First-principles data

## TiAlN (space group I-4m2)
PBE results
unit cell volume (Z = 4): 144.1 Å³

## CaH2 (space group Fm-3m)
BLYP+D3 results
unit cell volume (12 atoms): 157.8 Å³

## Hf2SnV2S10 (space group P-3m1)
r2SCAN+rVV10 results
unit cell volume: 309.2 Å³
number of atoms in the cell: 15

## V2GeSn (space group R3m)
PBEsol results
unit cell volume (hexagonal axes, 12 atoms): 222.8 Å³

## Th3Mn3Fe8B4 (space group P6/mmm)
r2SCAN results
unit cell volume: 240.3 Å³
number of atoms in the cell: 18

## Fr3IF2 (space group Immm)
r2SCAN+rVV10 results
unit cell volume (Z = 2): 466.9 Å³

## Cu2TlAlSeS3 (space group P1)
r2SCAN+SOC results
unit cell volume: 167.7 Å³
number of atoms in the cell: 8

## Lu2Co3NiSi4 (space group C222)
PET-OMat-S (machine-learned potential) results
unit cell volume (20 atoms): 285.7 Å³

## Ga4SeS3 (space group P-6m2)
PBE+D3(BJ) results
unit cell volume: 359.4 Å³
number of formula units Z: 2

## Zn3Se2Te (space group Cc)
PBEsol results
unit cell volume: 578.3 Å³
number of atoms in the cell: 24

## TiCr2Ir3 (space group P4/mmm)
r2SCAN results
unit cell volume: 85.02 Å³
number of atoms in the cell: 6

## ZrSi2N4 (space group P21/m)
GFN1-xTB (tight binding) results
unit cell volume: 179.9 Å³
number of atoms in the cell: 14